Calculated properties

With PBE+D3(BJ), we obtain for Mo2S3Te in P3m1 a calculated max. energy gap near EF of 0.308 eV and a calculated energy gap between occupied and unoccupied states of 0.308 eV.